We ran r²SCAN+rVV10 on RbCuCrTe2S (P21/m) and found that its nearest neighbours (Cr–S) is 2.38 Å, its nearest neighbours (Cu–Te) is 2.55 Å and its nearest neighbours (Rb–S) is 3.28 Å.
When Tl3HoSb2Se6 (C2/m, #12) is calculated with r²SCAN+rVV10, the nearest neighbours (Ho–Se) is 2.85 Å, the nearest neighbours (Sb–Se) is 2.87 Å and the nearest neighbours (Tl–Se) is 3.25 Å.
When C26H29HgNO3 (P1) is calculated with r²SCAN+rVV10, the nearest neighbours (H–C) is 1.08 Å, the nearest neighbours (C–O) is 1.36 Å, the nearest neighbours (C–C) is 1.39 Å, the nearest neighbours (N–C) is 1.45 Å and the nearest neighbours (Hg–C) is 2.08 Å.
We ran r2SCAN meta-GGA on BaPd6As4 (P-6m2, #187) and found that its nearest neighbours (Pd–As) is 2.54 Å and its nearest neighbours (Ba–As) is 3.23 Å.
When Li2Ba2TeO6 (R-3m, #166) is calculated with r2SCAN meta-GGA, the nearest neighbours (Li–O) is 1.80 Å, the nearest neighbours (Te–O) is 1.93 Å and the nearest neighbours (Ba–O) is 2.89 Å.
We ran r2SCAN meta-GGA on Hf3Pd2PtGa3 (P-6, #174) and found that its nearest neighbours (Pd–Ga) is 2.58 Å, its nearest neighbours (Pt–Ga) is 2.68 Å, its nearest neighbours (Hf–Pt) is 2.76 Å and its nearest neighbours (Hf–Pd) is 2.78 Å.
When Gd4NiO4Se4 (C2/m, #12) is calculated with r2SCAN meta-GGA, the nearest neighbours (Ni–O) is 2.02 Å, the nearest neighbours (Gd–O) is 2.22 Å, the nearest neighbours (Se–Se) is 2.41 Å and the nearest neighbours (Ni–Se) is 2.66 Å.
We ran r²SCAN+rVV10 on C14H9ClN2O2S (P-1, #2) and found that its nearest neighbours (C–H) is 1.08 Å, its nearest neighbours (O–N) is 1.22 Å, its nearest neighbours (C–N) is 1.30 Å, its nearest neighbours (C–C) is 1.38 Å, its nearest neighbours (C–S) is 1.72 Å and its nearest neighbours (C–Cl) is 1.73 Å.
We ran r2SCAN meta-GGA on Pd3Ag2Au3 (Immm) and found that its nearest neighbours (Pd–Au) is 2.83 Å and its nearest neighbours (Ag–Ag) is 2.84 Å.
When LaRu2Sb2 (I4/mmm, #139) is calculated with r2SCAN meta-GGA, the nearest neighbours (Ru–Sb) is 2.58 Å and the nearest neighbours (La–Sb) is 3.48 Å.
We ran r²SCAN+U on FeCm2SbO7 (Imma, #74) and found that its nearest neighbours (Sb–O) is 1.98 Å, its nearest neighbours (Fe–O) is 2.03 Å and its nearest neighbours (Cm–O) is 2.24 Å.
When Ba4MgIr3O12 (R-3m, #166) is calculated with r2SCAN meta-GGA, the nearest neighbours (Ir–O) is 1.93 Å, the nearest neighbours (Mg–O) is 2.08 Å and the nearest neighbours (Ba–O) is 2.89 Å.
We ran r2SCAN meta-GGA on Na3CuO3 (P4_2/mnm, #136) and found that its nearest neighbours (Cu–O) is 1.82 Å and its nearest neighbours (Na–O) is 2.22 Å.
We ran r2SCAN meta-GGA on La2NiPt3As4 (P-4m2, #115) and found that its nearest neighbours (Pt–As) is 2.50 Å, its nearest neighbours (Ni–As) is 2.53 Å and its nearest neighbours (La–Ni) is 3.27 Å.
We ran r2SCAN meta-GGA on VMo2Si (Ama2, #40) and found that its nearest neighbours (V–Mo) is 2.38 Å, its nearest neighbours (Mo–Mo) is 2.43 Å and its nearest neighbours (V–Si) is 2.64 Å.
We ran r²SCAN+U on Ra2Cu3O4Br2 (I4/mmm, #139) and found that its nearest neighbours (Cu–O) is 1.93 Å, its nearest neighbours (Ra–O) is 2.85 Å and its nearest neighbours (Ra–Br) is 3.37 Å.
We ran r2SCAN meta-GGA on Sc6Ir5Zn (Immm, #71) and found that its nearest neighbours (Sc–Ir) is 2.78 Å and its nearest neighbours (Sc–Zn) is 2.81 Å.
We ran r2SCAN meta-GGA on Ti6NiC4 (Cmcm, #63) and found that its nearest neighbours (Ti–C) is 2.07 Å and its nearest neighbours (Ti–Ni) is 2.37 Å.
When Na2PuSn3Se6 (C2/m, #12) is calculated with r²SCAN+rVV10, the nearest neighbours (Pu–Se) is 2.83 Å, the nearest neighbours (Sn–Se) is 2.89 Å and the nearest neighbours (Na–Se) is 2.97 Å.
When Ba2MgCu3As4 (P-4m2, #115) is calculated with r2SCAN meta-GGA, the nearest neighbours (Cu–As) is 2.52 Å, the nearest neighbours (Mg–As) is 2.67 Å and the nearest neighbours (Ba–As) is 3.37 Å.
We ran r²SCAN+U on ZnNi2IrO6 (R3, #146) and found that its nearest neighbours (Ir–O) is 1.92 Å, its nearest neighbours (Zn–O) is 1.97 Å and its nearest neighbours (Ni–O) is 2.00 Å.
We ran r2SCAN meta-GGA on Rb2LiAl3H12 (R-3m) and found that its nearest neighbours (Al–H) is 1.68 Å, its nearest neighbours (Li–H) is 1.98 Å and its nearest neighbours (Rb–H) is 2.84 Å.
We ran r²SCAN+rVV10 on Ba2Cu2NpSe5 (C2/m, #12) and found that its nearest neighbours (Cu–Se) is 2.43 Å, its nearest neighbours (Np–Se) is 2.80 Å and its nearest neighbours (Ba–Se) is 3.18 Å.
We ran r²SCAN+rVV10 on In(TeO3)Cl (P2_1/c, #14) and found that its nearest neighbours (Te–O) is 1.90 Å, its nearest neighbours (In–O) is 2.11 Å and its nearest neighbours (In–Cl) is 2.59 Å.
When NaTlTeCl6 (P-31c) is calculated with r²SCAN+rVV10, the nearest neighbours (Te–Cl) is 2.56 Å, the nearest neighbours (Na–Cl) is 2.77 Å and the nearest neighbours (Tl–Cl) is 3.13 Å.
We ran r2SCAN meta-GGA on Ca2PdPt4Ga3 (P-4m2) and found that its nearest neighbours (Pt–Ga) is 2.42 Å, its nearest neighbours (Pd–Pt) is 2.65 Å and its nearest neighbours (Ca–Pt) is 3.05 Å.
We ran r2SCAN meta-GGA on La6Ga11TaO28 (C2, #5) and found that its nearest neighbours (Ga–O) is 1.80 Å, its nearest neighbours (Ta–O) is 1.98 Å and its nearest neighbours (La–O) is 2.38 Å.
We ran r2SCAN meta-GGA on Rh5In7 (I4mm) and found that its nearest neighbours (Rh–In) is 2.62 Å.
When MgWO3(TeO3) (R3) is calculated with r²SCAN+rVV10, the nearest neighbours (W–O) is 1.77 Å, the nearest neighbours (Te–O) is 1.92 Å and the nearest neighbours (Mg–O) is 2.04 Å.
When RuZn2Si (P6_3/mmc, #194) is calculated with r2SCAN meta-GGA, the nearest neighbours (Ru–Si) is 2.30 Å and the nearest neighbours (Zn–Zn) is 2.55 Å.
When YScAg6 (C2/m, #12) is calculated with r2SCAN meta-GGA, the nearest neighbours (Ag–Ag) is 2.90 Å, the nearest neighbours (Sc–Ag) is 2.90 Å and the nearest neighbours (Y–Ag) is 3.00 Å.
We ran r²SCAN+rVV10 on InPSeS3 (P1) and found that its nearest neighbours (P–S) is 2.05 Å, its nearest neighbours (P–Se) is 2.21 Å and its nearest neighbours (In–S) is 2.50 Å.